compound & symmetry & method & remark & energy of mixing ΔE_mix (reference states: Ba₅Bi₂O₂ and Ca₅Bi₂O₂, both in space group P4/mmm) [meV per atom] \\
\hline
Ba₄CaBi₂O₂ & P4/mmm & r2SCAN+D3(BJ) & doubtful: it includes the strain energy of another functional's geometry & -13.33 \\